First-principles data

monoclinic PtRhMg₄ in C2/m / DFT (r2SCAN) / bulk modulus: 70 GPa
ZrIrAs in P4/nmm / N12-SX / theoretical band-gap energy: 0.0 eV
orthorhombic ThEu₂H₈ in Immm / DFT (r2SCAN) / theoretical band-gap energy: 0.1 eV
tetragonal Fe₂LaGeSi in I4mm / DFT (r2SCAN) / occupation n_5d per La atom: 2.4 / DOS-weighted average of E − E_F over occupied La 5d states: -2.63 eV / occupation n_4f per La atom: 0.2 / DOS-weighted average of E − E_F over occupied La 4f states: -1.81 eV / occupation n_3d per Fe atom: 6.7 / DOS-weighted average of E − E_F over occupied Fe 3d states: -2.63 eV